Computed values

Compound	Symmetry	Method	Calculated bandgap energy [eV]
RhSb2O6	P42/mnm	HSE06 hybrid DFT	0.00